| Formula | Space group | Functional | Remark | Result |
|---|---|---|---|---|
| AlGaCu2Se4 | Aem2 | PET-OMat-S (machine-learned potential) | - | unit-cell volume (32 atoms) 721.1 Å³; volume per atom 22.53 Å³ |
| Sn7Ge2Si7 | P3m1 | GGA-PBEsol | - | unit-cell volume 418.8 Å³; number of formula units Z 1; volume per atom 26.18 Å³ |
| MnTe | P63/mmc | LDA | - | volume of the unit cell 86.08 Å³; number of formula units Z 2 |
| V2TiC2N | C2 | GGA-PBEsol | doubtful: it relaxed to a cell whose proportions differ from the given one's by over 8% | conventional cell volume 107.5 Å³; number of atoms in the cell 12; volume per atom 8.959 Å³ |
| Ni6AlSn2 | P-62m | LDA | - | volume of the unit cell (9 atoms) 113.6 Å³ |
| Hg8PtCo | Pm-3m | r²SCAN | - | unit cell volume (10 atoms) 239.3 Å³; volume per atom 23.93 Å³ |
| rock salt VC | Fm-3m | GFN1-xTB (tight binding) | - | volume of the unit cell 70.35 Å³; number of atoms in the cell 8 |
| Hg2Zn2Se3Te | P-4m2 | r²SCAN | - | cell volume 218.1 Å³; number of formula units Z 1 |
| Sr2Ca2V3O10 | I4/mmm | PBE+U | - | volume of the conventional unit cell (Z = 2) 424.0 Å³ |
| Cr2BiGdO6 | Pmc2_1 | r²SCAN | - | unit-cell volume 227.8 Å³; number of formula units Z 2 |
| ZrGa2O3 | P2_1/c | r²SCAN | - | unit cell volume 970.6 Å³; number of atoms in the cell 72 |
| Ta3SiN | Cmcm | r²SCAN | - | volume of the conventional unit cell (Z = 4) 277.6 Å³; volume per atom 13.88 Å³ |